Simulation summary

| Compound | Symmetry | Case | measured | Theory | Remark | Result |
|---|---|---|---|---|---|---|
| lithium strontium hexafluoroaluminate | P2_1/c, monoclinic | - | LiSrAlF6 (P-31c): optical gap 10.4 eV (optical absorption edge) | HSE06 hybrid DFT | - | computed lowest direct bandgap 9.74 eV; computed electronic band gap Eg with SOC included 9.75 eV |
| TiTa2W2B4C3 | P-6m2, hexagonal | - | - | HSE06 hybrid DFT | - | B (HSE06) 344 GPa; G_HSE06 280 GPa; modulus of elasticity (HSE06) 660 GPa |
| Lu4SO7 | Cm, monoclinic | - | - | r2SCAN meta-GGA | - | CBM effective mass 1.79 m₀ |
| La2PtSi2 | C2/m, monoclinic | - | - | r2SCAN meta-GGA | - | NN Si–Si separation 2.40 angstrom; closest Pt–Si contact distance 2.48 angstrom; closest La–Pt contact distance 3.07 angstrom; closest La–Si contact distance 3.09 angstrom |
| Ag2PdSn | F-43m, cubic | - | - | r2SCAN meta-GGA | - | real relative permittivity (n² − k²) at 633 nm -5.7; imaginary part of the dielectric function at 633 nm 2.1 |
| tetrapotassium decachloro-μ-oxodiruthenate(001) surface | I4/mmm, tetragonal | a half-occupied layer of K termination above Cl | - | r²SCAN+rVV10 | - | tensile surface stress τ averaged over in-plane directions -0.1 N/m |
| Rb2PbPuO6 | R-3m, rhombohedral | - | - | r2SCAN meta-GGA | - | energy above the hull (EAH) 34 meV atom⁻¹; cohesive energy per atom 4.45 eV per atom; mass per unit volume 7.35 g/cm³; ΔHf (incl. SOC) -2.018 eV per atom |
| 4H-carborundum | - | complex of a Si-on-C antisite defect and Si-site vanadium | - | HSE06 hybrid DFT | shallow levels aren't counted | most positive stable net charge 3 e; lowest stable net charge -1 e |
| Ti4NbAl | Cmmm, orthorhombic | - | - | r2SCAN meta-GGA | - | heat of formation -0.16 eV per atom |
| Ca2RhCuIn | Imm2, orthorhombic | - | - | r2SCAN meta-GGA | - | average QTAIM atomic volume of Ca 14.7 Å^3; average QTAIM atomic volume of Rh 29.6 Å^3; average QTAIM atomic volume of Cu 22.6 Å^3; average QTAIM atomic volume of In 28.6 Å^3 |
| TiSnO4(010) surface | Cm, monoclinic | O termination above TiSnO2 | - | r2SCAN meta-GGA | - | O surface-atom displacement along the outward normal, referenced to the slab center 0.03 angstrom |
| Na2LiInP2 | Ibam, orthorhombic | - | - | r2SCAN meta-GGA | - | conduction-band effective mass along b 0.49 m₀; conduction-band effective mass along a 0.49 m₀; electron effective mass me* along the c direction 1.3 m₀ |
| KMnCl2F | P4/mmm, tetragonal | - | - | HSE06 hybrid DFT | - | computed bandgap 5.47 eV |
| WFePt4 | P4/mmm, tetragonal | - | - | r2SCAN meta-GGA | - | G-modulus 98.5 GPa; modulus of elasticity 262 GPa; Poisson's ratio 0.33; mass per unit volume 19 g/cm³; bulk modulus of elasticity 255 GPa; universal anisotropy index A^U 0.45 |
| Cu4MnTe2Se2 | C2, monoclinic | - | - | TM | doubtful: it includes the strain energy of another functional's geometry | heat of formation -0.07 eV per atom |
| Zr2NbRu5Si2 | P4/mbm, tetragonal | - | - | r2SCAN meta-GGA | - | mean atomic volume 15.4 A^3/atom |
| Ca3InO | Pm-3m, cubic | - | - | r2SCAN meta-GGA | - | G-modulus 30.4 GPa; modulus of elasticity 76.9 GPa; Poisson's ratio 0.26; mass per unit volume 3.63 g/cm³; bulk modulus of elasticity 54.2 GPa; universal anisotropy index A^U 2.2 |
| ZnBe3Te4 | P-43m, cubic | Te vacancy, growth conditions giving the lowest defect formation energy | - | r²SCAN with HSE06 band edges | further charges may be stable | formation energy (charge +2, Fermi level at VBM) 1.06 eV; formation energy (charge +1, Fermi level at VBM) 2.26 eV; formation energy (charge 0, Fermi level at VBM) 2.96 eV; formation energy (charge -1, Fermi level at VBM) 4.67 eV; formation energy (charge -2, Fermi level at VBM) 6.91 eV; formation energy (charge -3, Fermi level at VBM) 9.73 eV |
| CaF2(110) with a Zr9S2(110) overlayer | - | - | - | r²SCAN+rVV10 | - | smallest cross-interface atomic separation 2.21 angstrom; interfacial dipole energy 2.07 eV |
| Mg2PbGeP4 | I-4 | - | - | MACE-MPA-0 (machine-learned potential) | - | frequency of the lowest Γ-point optical mode (negative values denote imaginary frequencies) 75.26 cm-1 |
| Ti6GeSb2 | P-62m | - | - | r2SCAN meta-GGA | - | magnitude of the Sb quadrupole coupling constant 61.8 MHz; max. NQR freq. (Sb) 18.5 MHz |
| YZn10Ga2 | Fmmm, orthorhombic | - | - | r2SCAN meta-GGA | - | imaginary dielectric function ε2 (interband only) at 3 eV 18; imaginary dielectric function ε2 (interband only) at 5 eV 4.1 |
| TaCo6Si5 | Cmmm, orthorhombic | at 6 GPa | - | HSE06 hybrid DFT | - | DOS near EF (about ±0.4 eV) 0.284 states/eV per atom |
| ZnSO4 | Pnma | Li on Zn's site | - | r²SCAN with HSE06 band edges | further charges may be stable; By its imaginary polar vibration the perfect crystal would distort at 0 K, and these numbers are for the undistorted form | trap level Et − Ev (0/-) 1.42 eV; trap depth Ec − Et (0/-) 4.81 eV |
| Ni2FeS4 | Imma, orthorhombic | - | - | r2SCAN meta-GGA | - | Curie point temperature 286 K; magnetic transition temperature (MFA) 405 K; θCW 405 K; bandwidth of spin-wave excitations 268 meV |
| Gd7O12 | R-3, rhombohedral | evaluated at temperature T = 300 K | - | r2SCAN meta-GGA | - | median mean free path of heat carriers 25 nm; median vg of heat-carrying phonons 2.6 km/s; median phonon lifetime (heat-carrying modes) 8.3 ps |
| Fe3Ni4 | Immm, orthorhombic | - | - | r2SCAN meta-GGA | - | F_vib(50 K) 38 meV atom⁻¹; F_vib(100 K) 36 meV atom⁻¹; F_vib(200 K) 22 meV atom⁻¹; F_vib(298 K) -2 meV atom⁻¹; F_vib(600 K) -117 meV atom⁻¹; F_vib(1000 K) -330 meV atom⁻¹ |
| Al2(HPO3)3·4H2O | P21 | - | - | r2SCAN meta-GGA | - | CBM effective mass 1.50 m₀ |
| LaIn2Bi2 | Cmcm, orthorhombic | - | - | r²SCAN+rVV10 | - | imaginary dielectric function ε2 (interband only) at 0.5 eV 114; imaginary dielectric function ε2 (interband only) at 0.75 eV 59; imaginary dielectric function ε2 (interband only) at 1 eV 47; imaginary dielectric function ε2 (interband only) at 1.25 eV 39; imaginary dielectric function ε2 (interband only) at 1.5 eV 39; imaginary dielectric function ε2 (interband only) at 2 eV 27 |
| C22H34Al2N2 | P-1, triclinic | - | - | r²SCAN+rVV10 | - | CBM effective mass 5.50 m₀ |
| Pt3Si2 | P-3m1 | on the lattice of Ir3Si2 | - | MS-PBEl | - | DOS near EF (about ±0.2 eV) 0.586 states/eV per atom |
| HfSi | Cmcm | - | - | GGA-PBEsol | - | DOS near EF (about ±0.2 eV) 0.257 states/eV per atom; GH 98.41 GPa; E_Hill 245.7 GPa; relative energy vs. the Pnma polymorph 2.20 meV atom⁻¹; ν_VRH 0.248; longitudinal sound velocity vl (polycrystalline) 5.341 km/s |